Crystal & Space group & Functional & Result \\
\hline
LiCoTiSe3 & P21/m & r2SCAN shifted to the HSE06 gap & principal refractive index at 589 nm (31° from a) 2.89; refractive index at 52° from [001] at a wavelength of 589 nm 3.71; real part of the refractive index for E ∥ b at 589 nm 3.52 \\
Zn$_2$Cu$_{10}$Sb$_4$S$_{13}$ & I-42m, no. 121 & r2SCAN shifted to the HSE06 gap & refractive index at 589 nm (E ⊥ c) 3.50; refractive index n$_c$ at 589 nm 3.68 \\
MnGe$_6$Se$_8$ & R-3, no. 148 & r2SCAN+rVV10 shifted to the HSE06 gap & refractive index at 589 nm (E ⊥ c) 4.71; refractive index n$_c$ at 589 nm 3.29 \\
PbBPO5 & P3121 & r2SCAN shifted to the HSE06 gap+SOC & refractive index at 589 nm (E ⊥ c) 1.88; refractive index n$_c$ at 589 nm 1.91 \\
BiYOS$_2$ & P4/nmm, no. 129 & r2SCAN shifted to the HSE06 gap+SOC & refractive index at 589 nm (E ⊥ c) 4.72; refractive index n$_c$ at 589 nm 3.14 \\
GaMnCoO$_4$ & P4$_1$22, no. 91 & r2SCAN+U shifted to the HSE06 gap & refractive index at 589 nm (E ⊥ c) 2.28; refractive index n$_c$ at 589 nm 2.03 \\
Na2ZnS2 & Ibam & r2SCAN shifted to the HSE06 gap & refractive index along the a axis at 589 nm 2.11; real part of the refractive index for E ∥ b at 589 nm 2.06; refractive index n$_c$ at 589 nm 2.17 \\
BiAsF$_8$ & P2$_1$/m, no. 11 & r2SCAN+rVV10 shifted to the HSE06 gap & refractive index at 20° from [001] at a wavelength of 589 nm 1.59; principal refractive index at 589 nm (39° from a) 1.60; real part of the refractive index for E ∥ b at 589 nm 1.62 \\
C$_2$H$_3$BF$_4$LiN & P2$_1$/c, no. 14 & r2SCAN+rVV10 shifted to the HSE06 gap & refractive index at 47° from [001] at a wavelength of 589 nm 1.38; real part of the refractive index for E ∥ b at 589 nm 1.45; principal refractive index at 589 nm (40° from a) 1.48 \\
CdRbCs$_2$H$_5$ & I4/mcm, no. 140 & r2SCAN shifted to the HSE06 gap & refractive index at 589 nm (E ⊥ c) 1.78; refractive index n$_c$ at 589 nm 1.80 \\
NaTl2F7 & R-3m & r2SCAN shifted to the HSE06 gap & refractive index at 589 nm (E ⊥ c) 1.65; refractive index n$_c$ at 589 nm 1.72 \\
C$_6$H$_8$NO$_3$P & P2$_1$, no. 4 & r2SCAN+rVV10 shifted to the HSE06 gap & refractive index at 589 nm nearly normal to the bc plane 1.60; real part of the refractive index for E ∥ b at 589 nm 1.77; refractive index at 4° from [001] at a wavelength of 589 nm 1.86 \\
Sn$_2$FeO$_2$Cl$_2$ & C2/m, no. 12 & r2SCAN+U+rVV10 shifted to the HSE06 gap & refractive index approximately perpendicular to (001) at a wavelength of 589 nm 2.23; real part of the refractive index for E ∥ b at 589 nm 2.35; principal refractive index at 589 nm (6° from a) 2.47 \\
RbLi2Br3 & Immm & r2SCAN+rVV10 shifted to the HSE06 gap & refractive index along the a axis at 589 nm 1.73; real part of the refractive index for E ∥ b at 589 nm 1.75; refractive index n$_c$ at 589 nm 1.73 \\
BiCaO$_2$I & Cmcm, no. 63 & r2SCAN shifted to the HSE06 gap+SOC & refractive index along the a axis at 589 nm 2.36; real part of the refractive index for E ∥ b at 589 nm 2.23; refractive index n$_c$ at 589 nm 2.35 \\
C18H18Bi2Br6S4 & P-1 & r2SCAN+rVV10 shifted to the HSE06 gap & RI at 589 nm (vibration direction 51° from b) 2.04; refractive index at 30° from [001] at a wavelength of 589 nm 2.18; principal refractive index at 589 nm (35° from a) 2.59 \\